HSE06 predicts that HfSi₂(010)/Si(001) contact with C dopant atoms on interfacial Si sites (1.69×10¹⁴/cm²) (remark: another sort of site lies lower; a lone dopant may differ; an idealized interface; the same calculation in r2SCAN failed its lab check) has an electron barrier of 0.40 eV and a hole barrier of 0.76 eV.
r2SCAN gives Si(001)/PtSi(001) heterointerface with In atoms occupying Si sites (0.84×10¹⁴/cm²) (remark: the Fermi level reaches a band edge; an idealized interface; this method failed its lab check) an electron barrier of 0.71 eV and a hole barrier of 0.07 eV.
r2SCAN with HSE06 band edges predicts that ErPt2 on Si(111) (remark: this method failed its lab check; 4f levels left out) has an electron barrier of 0.63 eV and a hole barrier of 0.49 eV.
r2SCAN+rVV10 with HSE06 band edges predicts that a film of Co(10-10) [P6₃/mmc] on KTbS₂(10-11) [R-3m] (remark: this method failed a lab check: a barrier's change between two metals on one substrate; 4f levels left out) has an electron barrier of 0.932 eV and a hole barrier of 2.21 eV.
r2SCAN with HSE06 band edges predicts that Mo₂N/β-Ga₂O₃(001) (remark: this method failed its lab check) has an electron barrier of 0.26 eV and a hole barrier of 3.92 eV.
r2SCAN with HSE06 band edges predicts that Rh₂Sn/AlGaAs₂(001) (remark: this method failed its lab check) has an electron barrier of 1.03 eV and a hole barrier of 0.71 eV.
r2SCAN+rVV10 with HSE06 band edges predicts that a film of Zr₉S₂(101) [I4₁/amd] on BaTiO₃(210) [P4mm] (remark: this method failed a lab check: a barrier's change between two metals on one substrate) has an electron barrier of 0.03 eV and a hole barrier of 3.25 eV.
r2SCAN+rVV10 with HSE06 band edges gives a film of Ti₃InN(100) [Pm-3m] on HgCdTe₂(001) [P-4m2] [zincblende (100)] (remark: this method failed a lab check: a barrier's change between two metals on one substrate) an electron barrier of -0.31 eV and a hole barrier of 0.74 eV.
r2SCAN+rVV10 with HSE06 band edges predicts that a film of Ta₂Ni(101) [I4/mcm] on CaH₂(011) [Pnma] (remark: this method failed a lab check: a barrier's change between two metals on one substrate) has an electron barrier of 0.84 eV and a hole barrier of 3.29 eV.
r2SCAN+rVV10 with HSE06 band edges gives P-3m1 PdTe2(0001) on F-43m BAs(110) (remark: this method failed a lab check: a barrier's change between two metals on one substrate) an electron barrier of 1.30 eV and a hole barrier of 0.458 eV.
r2SCAN with HSE06 band edges gives K/diamond(110) (remark: this method failed its lab check) an electron barrier of 3.64 eV and a hole barrier of 1.65 eV.
r2SCAN with HSE06 band edges gives Tl on 3C-SiC(001) (remark: this method failed its lab check) an electron barrier of 0.60 eV and a hole barrier of 1.62 eV.
r2SCAN+rVV10 with HSE06 band edges gives a film of Ba₃SnO(110) [Pm-3m] on CdSe(110) [F-43m] (remark: this method failed a lab check: a barrier's change between two metals on one substrate) an electron barrier of 0.15 eV and a hole barrier of 1.24 eV.
r2SCAN with HSE06 band edges gives Pt3Si on GaAs(001) (remark: this method failed its lab check) an electron barrier of 0.77 eV and a hole barrier of 0.45 eV.
r2SCAN+rVV10 with HSE06 band edges gives P213 CoSi(100) on Fm-3m LiI(100) (remark: this method failed a lab check: a barrier's change between two metals on one substrate) an electron barrier of 2.04 eV and a hole barrier of 2.93 eV.
r2SCAN+rVV10 with HSE06 band edges predicts that Fm-3m Rh(100) on I-42m Cu2CdGeTe4(001) (remark: this method failed a lab check: a barrier's change between two metals on one substrate) has an electron barrier of 0.373 eV and a hole barrier of 0.152 eV.